Calculated properties

Formula  Symmetry  Case  observed  Theory  Remark  Result
NiRh6Ga  No. 12  -  -  r2SCAN  -  hull distance 44 meV/atom; crystal binding energy relative to isolated atoms 5.18 eV per atom; density of states at the Fermi level 0.90 per eV per atom; bare linear specific-heat coefficient γb 17.04 mJ/(mol K²); theoretical density 11.55 g/cm3
Ta2Cr3C2N3  No. 156  lattice fixed to that of Ta2Mo3C2N3  -  PBEsol+DMFT  -  γ 12.71 mJ/(mol K²)
CuSc3O5  No. 55  element: Cu  -  harmonic phonons in HSE06 (as a correction to r²SCAN's)  -  ω_upper/ω_lower of the lowest phonon gap (HSE06, 1 if none) 1; ZPE (HSE06) 64.0 meV/atom; vibrational entropy at 298 K (HSE06) 174.6 J/(mol K); heat capacity at 298 K in the harmonic approximation (HSE06) 174.6 J/(mol K); average vibrational frequency of Cu (HSE06) 138 cm⁻¹; ⟨F⟩_Cu (HSE06) 120 N/m
Ni7Sn  No. 187  (0001) plane strained biaxially by -3.6%  -  PBEsol+DMFT  -  γ 82.96 mJ/(mol K²)
TiCo2Al2  No. 160  -2% [0001] uniaxial strain  -  PBEsol+DMFT  -  γ 24.340 mJ/(mol K²)
Pd2Ge  No. 129  -  Pd2Ge (Fe2P type, P-62m): density = 10.69 g/cm³ (X-ray density)  r2SCAN  -  hull distance 47 meV/atom; crystal binding energy relative to isolated atoms 4.50 eV per atom; density of states at the Fermi level 0.18 per eV per atom; bare linear specific-heat coefficient γb 1.26 mJ/(mol K²); theoretical density 10.21 g/cm3
Ni3N  No. 182  [11-20] axis strained by -3%, remaining dimensions unchanged  -  PBEsol+DMFT  -  γ 7.568 mJ/(mol K²)
Ca3AsBr3  No. 221  -  -  r²SCAN+rVV10  -  50 K vibrational entropy 44.8 J/(mol K); 100 K vibrational entropy 113.4 J/(mol K); 200 K vibrational entropy 214.2 J/(mol K); 298 K vibrational entropy 280.0 J/(mol K); 600 K vibrational entropy 399.7 J/(mol K); 1000 K vibrational entropy 487.9 J/(mol K)
Y3CoTe  No. 11  -  -  PBEsol+DMFT  -  γ 7.350 mJ/(mol K²)
Pd2P  No. 225  -  -  PBEsol+DMFT  -  γ 4.488 mJ/(mol K²)
amorphous Co68Ta20W12 alloy (at.%)  -  -  -  r2SCAN  a learned potential made the glass; some cells are partly ordered  lattice vibrational entropy at 300 K 3.98 k_B per atom; zero point energy EZP 32.3 meV/atom
LaNbRuGe2  No. 119  -  -  r2SCAN  -  hull distance 103 meV/atom; crystal binding energy relative to isolated atoms 5.50 eV per atom; density of states at the Fermi level 0.66 per eV per atom; bare linear specific-heat coefficient γb 7.80 mJ/(mol K²); theoretical density 8.03 g/cm3
SrCa2InN  No. 123  -  -  r²SCAN+rVV10  -  hull distance 64 meV/atom; crystal binding energy relative to isolated atoms 3.50 eV per atom; density of states at the Fermi level 0.44 per eV per atom; bare linear specific-heat coefficient γb 5.20 mJ/(mol K²); theoretical density 3.87 g/cm3
Ga3P2As  No. 31  -  -  r2SCAN  -  lowest zone-center optical phonon frequency (negative if imaginary) 74.07 cm⁻¹; average linear CTE at 300 K 5.329 ×10⁻⁶ K⁻¹; macroscopic Grüneisen parameter at 300 K 0.738; isobaric heat capacity at 300 K 133.74 J/(mol K); entropy S at T = 298.15 K 167.64 J/(mol K)
WO3  Cc  -  WO3 (P21/c): standard entropy = 75.9 J/(mol K) (298 K)  r²SCAN+U, harmonic  -  ratio of upper to lower edge of the lowest phonon band gap (r2SCAN+U, 1 if no gap) 1.18; zero-point energy (r2SCAN+U) 76.7 meV/atom; S_vib (298 K, r2SCAN+U) 72.4 J/(mol K)
IrOs2Te6  No. 62  element: Te  -  a learned potential, harmonic, at constant volume, without any electrons' part, on a structure that the potential relaxed and DFT didn't  -  harmonic heat capacity at 298 K by a learned potential 213.3 J/(mol K)
DyFe3B2  No. 191  -  -  PBEsol+DMFT  -  γ 28.164 mJ/(mol K²)
CoNiPt4  P4/mmm  -  -  r2SCAN  -  hull distance 4 meV/atom; crystal binding energy relative to isolated atoms 5.49 eV per atom; density of states at the Fermi level 0.80 per eV per atom; bare linear specific-heat coefficient γb 11.34 mJ/(mol K²); theoretical density 17.83 g/cm3; E_form (SOC) -0.119 eV per atom
MoSi2-type Ti2Pd  -  -  -  PBEsol+DMFT  -  γ 5.085 mJ/(mol K²)
Sr3Ag3Au  No. 12  -  -  r2SCAN  -  hull distance 35 meV/atom; crystal binding energy relative to isolated atoms 2.90 eV per atom; density of states at the Fermi level 0.53 per eV per atom; bare linear specific-heat coefficient γb 8.68 mJ/(mol K²); theoretical density 6.41 g/cm3; E_form (SOC) -0.407 eV per atom
Ca10(PO4)6Te  P-3  -  -  r2SCAN  -  50 K vibrational entropy 53 J/(mol K); 100 K vibrational entropy 205 J/(mol K); 200 K vibrational entropy 521 J/(mol K); 298 K vibrational entropy 783 J/(mol K); 600 K vibrational entropy 1357 J/(mol K); 1000 K vibrational entropy 1837 J/(mol K)
Co5Al4Ge  No. 123  [001] axis strained by +1%, remaining dimensions unchanged  -  PBEsol+DMFT  -  γ 27.28 mJ/(mol K²)
Sc5Te2  No. 63  -  -  r2SCAN  -  hull distance 47 meV/atom; crystal binding energy relative to isolated atoms 4.27 eV per atom; density of states at the Fermi level 0.77 per eV per atom; bare linear specific-heat coefficient γb 12.74 mJ/(mol K²); theoretical density 4.94 g/cm3; E_form (SOC) -0.743 eV per atom
Ba2AlRuO6  No. 225  -  -  r2SCAN  -  heat capacity at 50 K and constant volume 25 J/(mol K); heat capacity at 100 K and constant volume 79 J/(mol K); heat capacity at 200 K and constant volume 161 J/(mol K); heat capacity at 298 K and constant volume 200 J/(mol K); heat capacity at 600 K and constant volume 235 J/(mol K); heat capacity at 1000 K and constant volume 244 J/(mol K)